ordered CaSi0.25Ge0.75 (space group Cm) by PBEsol -> unit cell volume 379.9 Å³, number of atoms in the cell 16
CuAl (space group P2/m) by r²SCAN -> unit cell volume 79.13 Å³, number of atoms in the cell 6
Ga7AlS8 (space group P3m1) by r2SCAN+D3(BJ) -> unit cell volume 344.7 Å³, number of formula units Z 1, volume per atom 21.55 Å³
CsCl-type YZn by PBE -> unit cell volume (Z = 1) 45.71 Å³
NaPbIn2I6 (space group R3) by r2SCAN+rVV10 -> unit cell volume (hexagonal axes, 30 atoms) 1216 Å³
ordered AlP0.5Sb0.5 (space group P3m1) by LDA -> unit cell volume 95.76 Å³, number of atoms in the cell 4
Mn4GaGeC2 (space group P-6m2) by r²SCAN -> unit cell volume 90.48 Å³, number of atoms in the cell 8, volume per atom 11.31 Å³
AuAg2Te2 (space group C2/m) by PBEsol -> unit cell volume (Z = 4) 465.0 Å³
CaPb4Se5 (space group I4/m) by r²SCAN -> unit cell volume (20 atoms) 578.4 Å³
Ge-IV by PBEsol -> unit cell volume 333.8 Å³, number of atoms in the cell 16, volume per atom 20.86 Å³
ZnCrP2O7 (space group P1) by PBEsol -> unit cell volume 125.0 Å³, number of formula units Z 1
V5B2Si T2 phase by AM05 -> unit cell volume 350.3 Å³, number of formula units Z 4, volume per atom 10.95 Å³
Na5YO4 (space group Immm) by HSE06 -> unit cell volume (20 atoms) 285.4 Å³, volume per atom 14.27 Å³
chalcopyrite MgSiN2 (space group I-42d) by PBEsol -> unit cell volume (Z = 4) 169.8 Å³, volume per atom 10.61 Å³
Ti2N2Se (space group P-3m1) by PBEsol -> unit cell volume 62.80 Å³, number of formula units Z 1, volume per atom 12.56 Å³
Zr5NbBC4 (space group C2/m) by PBEsol -> unit cell volume (Z = 2) 302.3 Å³, volume per atom 13.74 Å³
NaCo2InS4 (space group P-3m1) by r²SCAN -> unit cell volume (Z = 1) 157.4 Å³
Mg2NiMnO4 (space group P4/mmm) by PBE -> unit cell volume 78.56 Å³, number of formula units Z 1, volume per atom 9.820 Å³
Nd6Ge3S14 (space group P3) by r2SCAN+rVV10 -> unit cell volume 520.9 Å³, number of atoms in the cell 23
LiMnBi (space group P4/nmm) by r²SCAN -> unit cell volume (6 atoms) 134.3 Å³, volume per atom 22.39 Å³
N2S3O2 (space group C2/c) by r2SCAN+D4 -> unit cell volume 476.0 Å³, number of formula units Z 4, volume per atom 17.00 Å³
SeP2O6F2 (space group P-3) by rVV10 -> unit cell volume (Z = 1) 145.9 Å³, volume per atom 13.26 Å³
ordered AlP0.5As0.25Sb0.25 (space group Cm) by PET-OMAD-S (machine-learned potential) -> unit cell volume (16 atoms) 367.9 Å³
LiNbN2 (space group C2/c) by r2SCAN+rVV10 -> unit cell volume 161.0 Å³, number of atoms in the cell 16
HfPt4Cu (space group P4/mmm) by PBE -> unit cell volume 187.0 Å³, number of atoms in the cell 12
rock salt TiN by r²SCAN -> unit cell volume (Z = 4) 75.81 Å³, volume per atom 9.476 Å³
Ba2Rh4Ge2AsP (space group Amm2) by PBEsol -> unit cell volume 409.8 Å³, number of formula units Z 2, volume per atom 20.49 Å³
Pb2Zn5S7 (space group R3m) by PBEsol -> unit cell volume (hexagonal axes, 42 atoms) 940.0 Å³
AgGaTe2 (space group P3m1) by PET-MAD-S 1.6 (machine-learned potential) -> unit cell volume (4 atoms) 125.6 Å³, volume per atom 31.39 Å³
YGa3 (space group Pm-3m) by r²SCAN -> unit cell volume (Z = 1) 76.60 Å³, volume per atom 19.15 Å³
Y3ScO (space group Pm-3m) by SevenNet-l3i5 (machine-learned potential) -> unit cell volume (5 atoms) 111.5 Å³, volume per atom 22.31 Å³
fcc Pt by LDA -> unit cell volume (4 atoms) 58.73 Å³